HfNbSi2As2 (space group P4mm)
functional: HSE06
remark: without LO-TO splitting
highest zone-center phonon: 387 cm⁻¹